Calculated properties

We ran DFT-LDA on SbVS4 (space group P3m1, No. 156) (remark: another spin order may be lower) and found that its total magnetic moment per formula unit is 1.03 μB.
When Mn2Co21B6 (space group Fm-3m) is calculated with DFT (r2SCAN), the total magnetic moment per formula unit is 36.30 μB.
We ran PBE+D3(BJ) on Hf3V2Se10 (space group P-3m1, No. 164) (remark: another spin order may be lower) and found that its total magnetic moment per formula unit is 2.19 μB.
We ran r2SCAN+U on LiMgCrF6 (space group P4_2nm, No. 102) (remark: the magnetic order is undecided) and found that its total magnetic moment per formula unit is 3.00 μB.
When Tl2ZnSiTe4 (space group I-42m) is calculated with r2SCAN+rVV10, the total magnetic moment per formula unit is 0.00 μB.
We ran DFT (r2SCAN) on CuGaCr4S8 (space group F-43m, No. 216) and found that its total magnetic moment per formula unit is 0.00 μB.
We ran r2SCAN+U on Y2Fe2O7 (space group Fd-3m, No. 227) and found that its total magnetic moment per formula unit is 8.00 μB.
When SrPdMnGe2 (space group I-4m2) is calculated with MN15-L (remark: other calculations of this phase find no net moment), the total magnetic moment per formula unit is 3.84 μB.
We ran DFT (r2SCAN) on stillwellite-type PbBPO5 and found that its total magnetic moment per formula unit is 0.00 μB.
When TiCo5 (space group Cm, No. 8) is calculated with DFT (PBEsol) (remark: another spin order may be lower), the total magnetic moment per formula unit is 5.11 μB.
When Nb2O (space group P-31m, No. 162) is calculated with DFT (r2SCAN), the total magnetic moment per formula unit is 0.00 μB.
When NiFe (space group P4/mmm, No. 123) is calculated with RPBE, the total magnetic moment per formula unit is 3.23 μB.
We ran DFT (r2SCAN) on LaMnSi2 (space group Cmcm, No. 63) and found that its total magnetic moment per formula unit is 0.00 μB.
When Li2SrTiSe4 (space group Fddd, No. 70) is calculated with DFT (PBE), the total magnetic moment per formula unit is 0.00 μB.
We ran DFT (r2SCAN) on MoMnP (space group Pnma, No. 62) and found that its total magnetic moment per formula unit is 0.00 μB.
When Zr3SnN2 (space group P63/mmc) is calculated with DFT (r2SCAN), the total magnetic moment per formula unit is 0.00 μB.
We ran DFT (r2SCAN) on ScZn2Ge (space group P4/mmm, No. 123) and found that its total magnetic moment per formula unit is 0.00 μB.
We ran r2SCAN+rVV10 on K2AgAsSe4 (space group I-42m, No. 121) and found that its total magnetic moment per formula unit is 0.00 μB.
When W2MnPtNi2 (space group P4mm, No. 99) is calculated with DFT (r2SCAN), the total magnetic moment per formula unit is 0.00 μB.
When orthorhombic LaTaO4 is calculated with DFT (r2SCAN), the total magnetic moment per formula unit is 0.00 μB.
We ran r2SCAN+rVV10 on RbRuHCl6 (space group P-1, No. 2) and found that its total magnetic moment per formula unit is 0.00 μB.
We ran DFT (r2SCAN) on BaSrGeO4 (space group P2_12_12_1, No. 19) and found that its total magnetic moment per formula unit is 0.00 μB.
When Sr(ClO2)2 (space group C2/m) is calculated with r2SCAN+rVV10, the total magnetic moment per formula unit is 0.00 μB.
When Y2Fe3Ge5 (space group Ibam, No. 72) is calculated with DFT (r2SCAN), the total magnetic moment per formula unit is 0.00 μB.
We ran DFT (r2SCAN) on CrRu6Ga4Al (space group Immm, No. 71) and found that its total magnetic moment per formula unit is 0.99 μB.
When TlOsO4 (space group I4_1/amd, No. 141) is calculated with DFT (r2SCAN), the total magnetic moment per formula unit is 0.00 μB.
We ran DFT (r2SCAN) on TiMnIrSn (space group F-43m, No. 216) and found that its total magnetic moment per formula unit is 0.00 μB.
When CrAsO4 (space group Cmcm, No. 63) is calculated with DFT (PBEsol) (remark: not the ground state), the total magnetic moment per formula unit is 3.00 μB.
We ran r2SCAN+U on Cr4B6O15 (space group R3, No. 146) and found that its total magnetic moment per formula unit is 0.00 μB.
When Fe4GaTe (space group P-62m, No. 189) is calculated with DFT (r2SCAN), the total magnetic moment per formula unit is 10.4 μB.
When Gd4Co3Ga16 (space group P4/mmm, No. 123) is calculated with PBE+U, the total magnetic moment per formula unit is 0.00 μB.
We ran DFT (r2SCAN) on Ba2HgTl3 (space group P3m1, No. 156) and found that its total magnetic moment per formula unit is 0.00 μB.